First-principles data

Formula, Space group, Functional, Remark, HfS2–SnS2 mixing energy (P-3m1 endmembers as reference) [meV atom⁻¹]
HfSnS4, P2/m, HSE12s, doubtful: it includes the strain energy of another functional's geometry, 53.13